First-principles data

r2SCAN predicts that HgGeSe (space group P2_1/m) (remark: doubtful: it relaxed to a cell whose proportions differ from the given one's by over 8%) has a 589 nm reflectivity of 49.40 %, a real refractive index (589 nm) of 4.128, an absorption index k at 589 nm of 2.517, a real refractive index (193 nm) of 0.996 and an absorption index k at 193 nm of 1.972. PBEsol gives CaIrIn2 (space group Cmcm) (at the lattice parameters of SrIrIn2) a 589 nm reflectivity of 51.55 %, a real refractive index (589 nm) of 2.683, an absorption index k at 589 nm of 2.930, a real refractive index (193 nm) of 1.147 and an absorption index k at 193 nm of 1.970. PBEsol predicts that Ta4FeP (space group P4/mcc) (-2.4% biaxial strain in the (001) plane) has a 589 nm reflectivity of 55.41 %, a real refractive index (589 nm) of 4.327, an absorption index k at 589 nm of 3.231, a real refractive index (193 nm) of 2.000 and an absorption index k at 193 nm of 2.429. LDA gives CaMg2NBi (space group P4/mmm) (at the lattice parameters of CaMg2NSb) a 589 nm reflectivity of 41.39 %, a real refractive index (589 nm) of 4.189, an absorption index k at 589 nm of 1.291, a real refractive index (193 nm) of 1.312 and an absorption index k at 193 nm of 2.136. r2SCAN predicts that Hg3ZnSeSTe2 (space group P3m1) ((1,1) superlattice) has a 589 nm reflectivity of 29.20 %, a real refractive index (589 nm) of 3.224, an absorption index k at 589 nm of 0.611, a real refractive index (193 nm) of 1.811 and an absorption index k at 193 nm of 2.021. HSE06+BSE predicts that Ca2MgSe3 (space group Immm) has a 589 nm reflectivity of 19.52 % and a real refractive index (589 nm) of 2.583.